Crystal & Symmetry & System & Method & Remark & Result \\
\hline
AgBO2 & Cc & Si on B's site & HSE & - & (+/0) donor level above the valence band 0.76 eV; (+/0) donor level below the conduction band 2.01 eV; (0/-) acceptor level above the valence band 1.14 eV; (0/-) acceptor level below the conduction band 1.64 eV \\
SrAuIn2 & P21/m, No. 11 & - & r²SCAN & - & interband imaginary permittivity ε″ at 3 eV 11; interband imaginary permittivity ε″ at 5 eV 4.1 \\
Zn4Ga & R-3m, No. 166 & - & r²SCAN & elastically unstable & ρ_calc 7.31 g cm⁻³ \\
CsUO2(NO3)3 & R-3c, No. 167 & - & r²SCAN & - & m_h* (∥ c) 34 m_e \\